Computed values

Ga₂SeS₂ (Imm2, orthorhombic) by r2SCAN + spin-orbit coupling (remark: The undoped crystal's own electrons and holes change the coefficient by 10 μV/K or more up to 10¹⁸ per cm³ at 900 K, and the second set's often at heavier doping and lower temperature too. Those values hang on the gap, and on giving electrons and holes the same relaxation time. r2SCAN usually makes a gap too narrow. HSE06 gives these bands a gap of 1.66 eV) => σa/τ (undoped, 600 K) 0.00016 ×10¹⁸ per Ω m s, σa/τ (undoped, 900 K) 0.012 ×10¹⁸ per Ω m s, relaxation-time-normalized electrical conductivity of the undoped crystal parallel to the b axis at 600 K 5.4e-05 ×10¹⁸ per Ω m s, relaxation-time-normalized electrical conductivity of the undoped crystal parallel to the b axis at 900 K 0.0035 ×10¹⁸ per Ω m s, intrinsic σ/τ along c at 600 K 8.2e-05 ×10¹⁸ per Ω m s, intrinsic σ/τ along c at 900 K 0.0054 ×10¹⁸ per Ω m s
Zr₁₉C₁₈O (R3̄, rhombohedral) by r²SCAN => crystal density 6.59 g/cm³, formation energy with respect to competing phases -8 meV atom⁻¹, atomization energy per atom 7.65 eV per atom, D(EF) 0.15 per eV per atom
IrFeSrO₅ (P1̄, triclinic) by PBEsol+U => high-frequency relative permittivity 11.9, ε_ionic 9.62, refractive index (RI) 3.45, birefringence Δn 0.635, below-gap reflectance 0.303, high-frequency polarizability α∞ 19.4 Å³ per formula unit
perovskite YLaO₃ by r²SCAN => energy above the ground-state hull 16 meV atom⁻¹, atomization energy per atom 7.08 eV per atom, crystal density 6.00 g/cm³
BeO₂H₂ (P2₁2₁2₁, orthorhombic) by r²SCAN => second-order elastic constant C44 51.9 GPa, second-order elastic constant C55 61.5 GPa, second-order elastic constant C66 35.1 GPa
CoFeGe₂(011) surface (P2₁, monoclinic) by r²SCAN => surface formation energy 1.21 J/m²
B2 HfRu (Pm-3m) by PBEsol + spin-orbit coupling => electron–phonon coupling constant λ 0.12, relative contribution of the three lowest phonon branches to λ 37 %, superconducting Tc 0.00 K, superconducting Tc from anisotropic theory 0.00 K, γ (with electron-phonon mass enhancement) 1.0 mJ/(K² mol of formula units), N_↑(EF) + N_↓(EF) 0.20 per eV per atom
Fm-3m NbN(100) on P21/c NdSe2(100) by r2SCAN+rVV10 => minimum atom–atom distance between film and substrate 2.78 Å, interface dipole -1.17 eV
TaF4 (I4/mmm), -2% biaxial strain in the (001) plane by DFT-LDA => lowest zone-center optical phonon frequency (negative if imaginary) 124.2 cm-1
Ga₂InSc (P4/mmm, tetragonal) by r²SCAN (remark: metallic, and in good metals electrons carry most of the heat) => K/μ 2.30, longitudinal wave speed cL 4.27 km s⁻¹, transverse elastic wave velocity vt 2.24 km s⁻¹, mean acoustic wave velocity 2.50 km s⁻¹, characteristic Debye temperature Θ 280 K, minimum lattice thermal conductivity κ_min 0.69 W m⁻¹ K⁻¹
SnZnCs₂Cl₆ (Fm3̄m, cubic) by HSE => calculated bandgap 2.74 eV
ZnBa₂SbS₅ (Cmc2₁, orthorhombic) by HSE => calculated band gap with SOC 0.00 eV
Co₈HfMg₃ (R3m, rhombohedral) by r²SCAN => average Mg Bader charge 1.57 e, average Hf Bader charge 1.41 e, average Co Bader charge -0.77 e
PdAg₂Rb₃F₉ (P3̄m1, trigonal) by r²SCAN => electric field gradient Vzz at Ag 0.06 ×10²¹ V/m², asymmetry parameter of the electric field gradient at Ag 0.00
Sr2Ta2O7 (Cmc21) by r²SCAN => refractive index for light polarized along the a axis 2.060, refractive index for light polarized along the b axis 1.978, refractive index nc (E ∥ c) 2.053
CdMoTeO6 (P-421m) by PBE0 => calculated smallest valence-to-conduction band separation at the same k-point 5.40 eV; vs expt.: band gap = 3.59 eV (tetragonal)
hexagonal LiO (P6₃/mmc, hexagonal), [0001]–[112̄0] shear strain: +3% by HSE06+BSE => lowest direct exciton binding energy 2.555 eV, optical gap (lowest bright exciton) 3.630 eV
SnInYCl₆ (P312, trigonal) by r2SCAN+rVV10 => conduction-band density-of-states effective mass 3.6 m0, 300 K effective density of conduction-band states NC 1.7e+20 cm⁻³, E_CB2 − E_CB1 0.06 eV, hole effective mass mh* 1.5 m0, valence-band density-of-states effective mass 1.7 m0, VB effective density of states at 300 K 5.6e+19 cm⁻³
TiEuSiO₅ (C2/c, monoclinic) by r²SCAN => CBM effective mass 3.60 m0
Ba2HfO4 (I4/mmm), interstitial O by r2SCAN with HSE06 band edges => 0–0 transition energy for electron capture starting from charge state -1 2.72 eV, structural relaxation energy after a defect of charge -1 captures an electron 2.16 eV
Ti4Mn2Rh4Au2Al3Ga (Fmm2), +3% uniaxial strain along [010] by HSEsol => electronic DOS in a window of about ±0.4 eV centered on the Fermi energy 0.256 states/eV per atom
C8H10O4 (P-1) by r2SCAN+rVV10 => average Bader volume of C 8.9 Å3, average Bader volume of H 5.8 Å3, average Bader volume of O 15.3 Å3
Al₂In₂Ba (P4/nmm, tetragonal) by r²SCAN => Im ε_inter at ħω = 0.5 eV 29, Im ε_inter at ħω = 0.75 eV 27, Im ε_inter at ħω = 1 eV 20, Im ε_inter at ħω = 1.25 eV 23, Im ε_inter at ħω = 1.5 eV 25, Im ε_inter at ħω = 2 eV 30
RhAg₂TlF₈ (P2/m, monoclinic) by r²SCAN => energy above the ground-state hull 35 meV atom⁻¹, atomization energy per atom 3.34 eV per atom, crystal density 6.08 g/cm³, ΔHf (incl. SOC) -1.637 eV per atom
junction between CdSe and InAs grown on InAs(110) by HSE06 + spin-orbit coupling (remark: this method failed a lab check: barrier for electrons) => conduction band offset of InAs with respect to CdSe -0.281 eV
PdTl₂Br₃F (Amm2, orthorhombic) by r2SCAN+rVV10 => effective mass of electrons along the crystallographic b axis 0.34 m0, electron m* (∥ c) 1.1 m0, me*[100] 4.5 m0
C4H7LiO6 (P21/c) by r2SCAN+rVV10 => CBM effective mass 7.70 m0
Ca₄Sb₂S (I4̄2d, tetragonal), Bi_Sb center, 1/8 substitution by sX-LDA => calculated maximum gap around the Fermi energy 1.198 eV, calculated ε(lowest unoccupied) − ε(highest occupied) 1.198 eV
Cu₃PO₄ (P3̄m1, trigonal), n-type conduction by HSE06 + spin-orbit coupling => 900 K Seebeck coefficient when doped to 1e+18 carriers per cubic centimeter -663 μV/K, 900 K Seebeck coefficient when doped to 1e+19 carriers per cubic centimeter -465 μV/K, 900 K Seebeck coefficient when doped to 1e+20 carriers per cubic centimeter -268 μV/K, 900 K Seebeck coefficient when doped to 1e+21 carriers per cubic centimeter -85 μV/K
LaY2Rh (Pnma) by r²SCAN => μ_La 0.04 μB, μ_Y 0.04 μB
Hg₃Tl₂Te₄ (C2/c, monoclinic) by perturbation theory (r2SCAN) => high-frequency dielectric constant ε∞ used in the AMSET calculation 13.1
Ru₃SrO₉ (P2₁/m, monoclinic) by r²SCAN => NN Ru–O separation 1.85 Å, NN Sr–O separation 2.49 Å